[DFT-r2SCAN] intermetallic U2Ru2Sn [P4/mbm, tetragonal]: ⟨V_Bader⟩(U) = 19.8 Å3, ⟨V_Bader⟩(Ru) = 19.4 Å3, ⟨V_Bader⟩(Sn) = 22.7 Å3
[DFT-r2SCAN] perovskite gadolinium scandate: ⟨V_Bader⟩(Gd) = 14.4 Å3, ⟨V_Bader⟩(Sc) = 8.1 Å3, ⟨V_Bader⟩(O) = 13.3 Å3
[r²SCAN+U] lanthanum manganese oxide (La2MnO5) [P21/c, monoclinic]: ⟨V_Bader⟩(La) = 17.4 Å3, ⟨V_Bader⟩(Mn) = 6.6 Å3, ⟨V_Bader⟩(O) = 11.8 Å3
[r²SCAN+rVV10] ScI2 (scandium diiodide) [P63mc, hexagonal]: ⟨V_Bader⟩(Sc) = 12.7 Å3, ⟨V_Bader⟩(I) = 43.2 Å3
[DFT-r2SCAN] BaGa2Si2O8 [P21/c, monoclinic]: ⟨V_Bader⟩(Ba) = 25.5 Å3, ⟨V_Bader⟩(Ga) = 8.8 Å3, ⟨V_Bader⟩(Si) = 2.8 Å3, ⟨V_Bader⟩(O) = 17.6 Å3
[DFT-r2SCAN] Y5CuS4 [C2/m]: ⟨V_Bader⟩(Y) = 15.6 Å3, ⟨V_Bader⟩(Cu) = 29.4 Å3, ⟨V_Bader⟩(S) = 27.2 Å3
[DFT-r2SCAN] Ca2Au3Zn [Cm]: ⟨V_Bader⟩(Ca) = 13.9 Å3, ⟨V_Bader⟩(Au) = 28.4 Å3, ⟨V_Bader⟩(Zn) = 17.3 Å3
[DFT-r2SCAN] strontium zinc silicide (Sr2Zn7Si) [P-4m2, tetragonal]: ⟨V_Bader⟩(Sr) = 18.9 Å3, ⟨V_Bader⟩(Zn) = 19.4 Å3, ⟨V_Bader⟩(Si) = 22.7 Å3
[DFT-r2SCAN] intermetallic Mg3Rh2Pt [P4/mmm, tetragonal]: ⟨V_Bader⟩(Mg) = 5.1 Å3, ⟨V_Bader⟩(Rh) = 24.2 Å3, ⟨V_Bader⟩(Pt) = 25.8 Å3
[DFT-r2SCAN] intermetallic Ti5TaAl2 [Pbam, orthorhombic]: ⟨V_Bader⟩(Ti) = 13.6 Å3, ⟨V_Bader⟩(Ta) = 24.7 Å3, ⟨V_Bader⟩(Al) = 20.1 Å3
[r²SCAN+U] ReO3-type iron(III) fluoride [Pm-3m, cubic]: ⟨V_Bader⟩(Fe) = 7.1 Å3, ⟨V_Bader⟩(F) = 15.2 Å3
[DFT-r2SCAN] ordered Hf0.5Zr1.5Sb [P-4m2, tetragonal]: ⟨V_Bader⟩(Hf) = 18.9 Å3, ⟨V_Bader⟩(Zr) = 17.9 Å3, ⟨V_Bader⟩(Sb) = 31.2 Å3
[r²SCAN+rVV10] PtTe2I [C2/m, monoclinic]: ⟨V_Bader⟩(Pt) = 21.4 Å3, ⟨V_Bader⟩(Te) = 25.9 Å3, ⟨V_Bader⟩(I) = 38.1 Å3
[r²SCAN+U] magnesium chromium oxide (MgCrO3) [Pnma, orthorhombic]: ⟨V_Bader⟩(Mg) = 4.7 Å3, ⟨V_Bader⟩(Cr) = 6.7 Å3, ⟨V_Bader⟩(O) = 11.6 Å3
[DFT-r2SCAN] holmium chromium boride (HoCrB4) [Pbam, orthorhombic]: ⟨V_Bader⟩(Ho) = 13.1 Å3, ⟨V_Bader⟩(Cr) = 9.4 Å3, ⟨V_Bader⟩(B) = 9.0 Å3
[DFT-r2SCAN] intermetallic Y2IrGa3 [P63/mmc, hexagonal]: ⟨V_Bader⟩(Y) = 15.8 Å3, ⟨V_Bader⟩(Ir) = 25.4 Å3, ⟨V_Bader⟩(Ga) = 18.1 Å3
[r²SCAN+rVV10] GeP2S6 [R3]: ⟨V_Bader⟩(Ge) = 11.8 Å3, ⟨V_Bader⟩(P) = 11.2 Å3, ⟨V_Bader⟩(S) = 26.2 Å3
[DFT-r2SCAN] intermetallic Sr2Mg3Ir2 [C2/m, monoclinic]: ⟨V_Bader⟩(Sr) = 21.1 Å3, ⟨V_Bader⟩(Mg) = 10.7 Å3, ⟨V_Bader⟩(Ir) = 45.9 Å3
[r²SCAN+rVV10] C11H15NO4 [P21, monoclinic]: ⟨V_Bader⟩(C) = 9.2 Å3, ⟨V_Bader⟩(H) = 5.5 Å3, ⟨V_Bader⟩(O) = 16.2 Å3, ⟨V_Bader⟩(N) = 10.6 Å3
[DFT-r2SCAN] AlSnO3 [P-31m]: ⟨V_Bader⟩(Al) = 3.1 Å3, ⟨V_Bader⟩(Sn) = 19.3 Å3, ⟨V_Bader⟩(O) = 14.8 Å3
[DFT-r2SCAN] intermetallic MnCu7Zn4 [P-1, triclinic]: ⟨V_Bader⟩(Mn) = 11.4 Å3, ⟨V_Bader⟩(Cu) = 12.6 Å3, ⟨V_Bader⟩(Zn) = 12.3 Å3
[DFT-r2SCAN] gadolinium silver oxide (GdAg2O4) [C2/c, monoclinic]: ⟨V_Bader⟩(Ag) = 14.3 Å3, ⟨V_Bader⟩(Gd) = 14.0 Å3, ⟨V_Bader⟩(O) = 11.9 Å3
[DFT-r2SCAN] ZrIr2 [Fd-3m]: ⟨V_Bader⟩(Zr) = 13.4 Å3, ⟨V_Bader⟩(Ir) = 18.4 Å3
[DFT-r2SCAN] intermetallic Mg2Pd4Sn3 [C2/m, monoclinic]: ⟨V_Bader⟩(Mg) = 5.9 Å3, ⟨V_Bader⟩(Pd) = 22.1 Å3, ⟨V_Bader⟩(Sn) = 21.8 Å3